First-principles data

Task: estimate the r2SCAN result for amorphous Zr59Ta34Ni7 (remark: a learned potential made the glass; not converged).
Answer: 300 K thermopower 2.7 μV K⁻¹

Q: What does r2SCAN give for Zr-Cu-Ni-Al-Ti amorphous alloy (17.9 at.% Cu, 14.6 at.% Ni, 10 at.% Al and 5 at.% Ti, balance Zr) (remark: a learned potential made the glass; not converged)?
A: The 300 K thermopower is 2.8 μV K⁻¹.